Formula	Space group	Functional	Result
Ba₂Sr(PO₄)₂	R3̄m	r²SCAN	conduction-band density-of-states effective mass 3.2 mₑ; Nc at room temperature 1.4e+20 cm^-3; energy separation to the next conduction band 0.03 eV; effective mass of a hole (m*h) 3.0 mₑ; hole DOS mass mdh 5.0 mₑ; 300 K effective density of valence-band states NV 2.8e+20 cm^-3
WSF₄	Pca2₁	r²SCAN+U+rVV10	conduction-band density-of-states effective mass 10 mₑ; Nc at room temperature 8.4e+20 cm^-3; energy separation to the next conduction band 0.00 eV; effective mass of a hole (m*h) 17 mₑ; hole DOS mass mdh 9.8 mₑ; 300 K effective density of valence-band states NV 7.8e+20 cm^-3
CsPbErCl₆	P312	r²SCAN+rVV10	conduction-band density-of-states effective mass 2.4 mₑ; Nc at room temperature 9.4e+19 cm^-3; energy separation to the next conduction band 0.29 eV; effective mass of a hole (m*h) 9.4 mₑ; hole DOS mass mdh 8.9 mₑ; 300 K effective density of valence-band states NV 6.6e+20 cm^-3
Li₂SrBr₄	C2/m	r²SCAN+rVV10	conduction-band density-of-states effective mass 0.38 mₑ; Nc at room temperature 5.8e+18 cm^-3; energy separation to the next conduction band 0.80 eV; effective mass of a hole (m*h) 2.2 mₑ; hole DOS mass mdh 2.4 mₑ; 300 K effective density of valence-band states NV 9.3e+19 cm^-3
Ca3ScTa3N8	R-3m	r²SCAN	conduction-band density-of-states effective mass 0.29 mₑ; Nc at room temperature 3.8e+18 cm^-3; energy separation to the next conduction band 0.54 eV; effective mass of a hole (m*h) 0.54 mₑ; hole DOS mass mdh 1.2 mₑ; 300 K effective density of valence-band states NV 3.1e+19 cm^-3
NpSe4Br6	P-1	r²SCAN+rVV10	conduction-band density-of-states effective mass 1.9 mₑ; Nc at room temperature 6.8e+19 cm^-3; ΔE to next CB (same spin) 0.61 eV; energy separation to the opposite-spin conduction band minimum 0.02 eV; effective mass of a hole (m*h) 1.6 mₑ; hole DOS mass mdh 1.2 mₑ
C₁₆H₂₄N₂NiO₁₀S₂	P1̄	r²SCAN+rVV10	conduction-band density-of-states effective mass 11 mₑ; Nc at room temperature 9.1e+20 cm^-3; ΔE to next CB (same spin) 0.06 eV; energy separation to the opposite-spin conduction band minimum 0.00 eV; effective mass of a hole (m*h) 5.5 mₑ; hole DOS mass mdh 5.9 mₑ
K2CO3	P63/mmc	r²SCAN	conduction-band density-of-states effective mass 0.61 mₑ; Nc at room temperature 1.2e+19 cm^-3; energy separation to the next conduction band 1.68 eV; effective mass of a hole (m*h) 3.7 mₑ; hole DOS mass mdh 5.1 mₑ; 300 K effective density of valence-band states NV 2.9e+20 cm^-3
Sr₂CdAs₂	Cmc2₁	r²SCAN+rVV10	conduction-band density-of-states effective mass 0.14 mₑ; Nc at room temperature 1.3e+18 cm^-3; energy separation to the next conduction band 0.81 eV; effective mass of a hole (m*h) 0.46 mₑ; hole DOS mass mdh 0.56 mₑ; 300 K effective density of valence-band states NV 1.1e+19 cm^-3
GdErH₂I₄	P6̄m2	r²SCAN+rVV10	conduction-band density-of-states effective mass 25 mₑ; Nc at room temperature 3.2e+21 cm^-3; ΔE to next CB (same spin) 0.00 eV; effective mass of a hole (m*h) 1.3 mₑ; hole DOS mass mdh 2.1 mₑ; 300 K effective density of valence-band states NV 7.9e+19 cm^-3
NaSr₂ReO₆	P2₁/c	r²SCAN	conduction-band density-of-states effective mass 1.9 mₑ; Nc at room temperature 6.4e+19 cm^-3; energy separation to the next conduction band 0.00 eV; effective mass of a hole (m*h) 15 mₑ; hole DOS mass mdh 18 mₑ; 300 K effective density of valence-band states NV 1.9e+21 cm^-3
Na₂AgICl₆	P1	r²SCAN+rVV10	conduction-band density-of-states effective mass 2.8 mₑ; Nc at room temperature 1.2e+20 cm^-3; energy separation to the next conduction band 0.46 eV; effective mass of a hole (m*h) 1.4 mₑ; hole DOS mass mdh 3.7 mₑ; 300 K effective density of valence-band states NV 1.8e+20 cm^-3